| Crystal | Space group | Functional | Chroma C* | Lightness L* | Redness a* | Yellowness b* | Least plasma energy over polarisations [eV] | Ratio of the second-greatest to the greatest of the three principal plasma energies |
|---|---|---|---|---|---|---|---|---|
| hexagonal Mn₃Pt | P6₃/mmc, hexagonal | r2SCAN meta-GGA | 1 | 78 | 1 | -1 | 2.95 | 0.73 |